DFT results

Formula & Space group & System & experiment & Method & Result \\
\hline
tetragonal strontium aluminum telluride (SrAl2Te4) & I422 & - & - & DFT (r2SCAN) & lowest ω_opt(Γ) (< 0 if imaginary) 40.55 cm^-1; average linear thermal expansion coefficient at 300 K 16.41 ppm/°C; α⊥c(300 K) 20.09 ppm/°C; linear thermal expansion coefficient parallel to the c axis at 300 K 9.040 ppm/°C; mean Gruneisen parameter ⟨γ⟩ (300 K) 1.103; Cp at 300 K 167.37 J/(mol K) \\
spinel CdFe2O4 & Fd-3m & - & standard entropy 168 J/(mol K) (298 K) & r2SCAN+U & vib. entropy (50 K) 9.1 J/(mol K); vib. entropy (100 K) 34.3 J/(mol K); vib. entropy (200 K) 92.4 J/(mol K); vib. entropy (298 K) 142.8 J/(mol K); vib. entropy (600 K) 249.9 J/(mol K); vib. entropy (1000 K) 336.0 J/(mol K) \\
monoclinic strontium phosphide (Sr5P8) & C2/m & - & - & r2SCAN+rVV10 & constant-volume heat capacity (Cv, 50 K) 81 J/(mol K); constant-volume heat capacity (Cv, 100 K) 177 J/(mol K); constant-volume heat capacity (Cv, 200 K) 264 J/(mol K); constant-volume heat capacity (Cv, 298 K) 292 J/(mol K); constant-volume heat capacity (Cv, 600 K) 316 J/(mol K); constant-volume heat capacity (Cv, 1000 K) 321 J/(mol K) \\
Sc3RuLi2 & P4/mmm & - & - & PBEsol+DMFT & linear specific heat coefficient γ 17.304 mJ/(mol K²) \\
tetragonal LaRuPtGa2 intermetallic & P4/nmm & - & - & DFT (r2SCAN) & energy above hull (E_hull) 6 meV/atom; cohesive energy Ec 5.13 eV per atom; D(EF) 0.65 per eV per atom; unrenormalized Sommerfeld coefficient γ0 7.60 mJ/(mol K²); ρ 9.86 g cm⁻³; formation energy with SOC -0.805 eV per atom \\
PdSn5 & I4/mcm & - & - & DFT (r2SCAN) & energy above hull (E_hull) 156 meV/atom; cohesive energy Ec 3.41 eV per atom; D(EF) 0.47 per eV per atom; unrenormalized Sommerfeld coefficient γ0 6.66 mJ/(mol K²); ρ 7.60 g cm⁻³; formation energy with SOC -0.007 eV per atom \\
monoclinic GeTeSe & P21/m & - & - & r2SCAN+rVV10 & vib. entropy (50 K) 22.2 J/(mol K); vib. entropy (100 K) 54.6 J/(mol K); vib. entropy (200 K) 99.6 J/(mol K); vib. entropy (298 K) 128.1 J/(mol K); vib. entropy (600 K) 179.4 J/(mol K); vib. entropy (1000 K) 217.5 J/(mol K) \\
Co5CuAl4 & P4/mmm & at 10 GPa & - & PBEsol+DMFT & linear specific heat coefficient γ 18.21 mJ/(mol K²) \\